First-principles data

- hexagonal BeO(10-10)/tetragonal RuO₂(101): r2SCAN+rVV10 (remark: this method missed its lab check) static relative permittivity of the film normal to the interface 6.70